Computed values

Crystal & Space group & Functional & Result \\
\hline
Sr4Co3C5 & #2 & r²SCAN & volume of the conventional unit cell 216.0 Å³; number of atoms in the cell 12 \\
MgCd4Se3Te2 & #160 & AM05 & cell volume V (hexagonal axes) 924.7 Å³; number of formula units Z 3 \\
Hf6IrPt & #200 & r²SCAN & cell volume V 153.4 Å³; number of atoms in the cell 8 \\
Rh3Cu & #123 & GGA-PBEsol & volume of the unit cell (4 atoms) 52.21 Å³ \\
ilmenite-type MnVO3 & #2 & r2SCAN+U & cell volume V (Z = 2) 106.0 Å³; volume per atom 10.60 Å³ \\
ZnAlAsS & #31 & r²SCAN & cell volume (Z = 2) 169.3 Å³ \\
silver nitrate & #113 & r2SCAN+rVV10 & unit cell volume 114.4 Å³; number of atoms in the cell 10 \\
sodium arsenide & #191 & r2SCAN+rVV10 & unit cell volume (4 atoms) 129.5 Å³ \\
HfZrC & R3m & r²SCAN & unit cell volume (hexagonal axes, 9 atoms) 151.4 Å³ \\
thulium(III) sulfide & #11 & r²SCAN & cell volume V (Z = 4) 442.0 Å³ \\
Mn3O4 & I41/amd & PBE0 & cell volume 314.4 Å³; number of atoms in the cell 28; volume per atom 11.23 Å³ \\
LiMnIrO6 & #5 & r²SCAN & unit cell volume 191.2 Å³; number of atoms in the cell 18 \\
SrMgCl4 & #65 & GGA-PBEsol & unit-cell volume 321.4 Å³; number of atoms in the cell 12 \\
SrTiPt2Ga & I-4m2 & r²SCAN & cell volume V 201.1 Å³; number of atoms in the cell 10; volume per atom 20.11 Å³ \\
CrPd4Au & C2/m & r²SCAN & unit-cell volume 183.1 Å³; number of atoms in the cell 12 \\
IrCoGe2 & P21 & GGA-PBEsol & unit cell volume (8 atoms) 107.3 Å³; volume per atom 13.41 Å³ \\
ScZrFeGe2 & C2/m & r²SCAN & unit cell volume 336.4 Å³; number of atoms in the cell 20 \\
wurtzite InAs & P63mc & SCAN & unit cell volume 112.5 Å³; number of atoms in the cell 4 \\
Ni6MoO8 & #225 & r2SCAN+U & volume of the unit cell (Z = 4) 599.4 Å³; volume per atom 9.990 Å³ \\
CaZn2Sb2 & #164 & GGA-PBEsol & cell volume V (Z = 1) 123.7 Å³; volume per atom 24.74 Å³ \\
ordered Sn0.25Si0.75 & #187 & r²SCAN & unit-cell volume 187.9 Å³; number of atoms in the cell 8 \\
Mg2IrZn6 & #136 & r²SCAN & unit cell volume 264.8 Å³; number of formula units Z 2 \\
BeHg2Se2Te & #44 & r²SCAN & cell volume V (Z = 2) 320.1 Å³; volume per atom 26.67 Å³ \\
layered perovskite potassium tetrafluoronickelate(II) & - & MACE-MPA-0 (machine-learned potential) & volume of the conventional unit cell (14 atoms) 221.6 Å³ \\